First-principles data

At the DFT-PBEsol level, bct In shows an ab-plane ρ × λ of 7.250 10⁻¹⁶ Ω m² and a c-axis resistivity–mean free path product of 7.079 10⁻¹⁶ Ω m².
According to DFT-r2SCAN, rhombohedral NiCaSi2 [R3m, #160] has an ab-plane ρ × λ of 16.93 10⁻¹⁶ Ω m² and a c-axis resistivity–mean free path product of 40.99 10⁻¹⁶ Ω m².